Compound & Symmetry & Method & Theoretical minimum direct energy gap [eV] & Theoretical energy gap including spin-orbit interaction [eV] \\
\hline
TaCrCa2O6 & I4/m & hybrid DFT (HSE06) & 4.39 & 4.04 \\